HgZnS2 (space group P-4m2, #115); r2SCAN (remark: without LO-TO splitting); highest-frequency Γ mode without LO–TO splitting: 301 1/cm
Pt3Ga2Sn (space group P21/m, #11); r2SCAN; Bader volume averaged over Pt sites: 21.6 Å3; Bader volume averaged over Ga sites: 12.7 Å3; Bader volume averaged over Sn sites: 18.5 Å3
Cmcm ZrGe2(001) on I4/m Zr5Te4(110); r2SCAN+rVV10; work per unit area to separate the interface into two free surfaces: 1.68 J/m²; smallest cross-interface atomic separation: 2.74 angstrom; ΔΦ (ZrGe2 relative to Zr5Te4): 0.717 eV
Nb2FeMn (space group Fm-3m, #225); LDA (remark: without LO-TO splitting); highest-frequency Γ mode without LO–TO splitting: 240 1/cm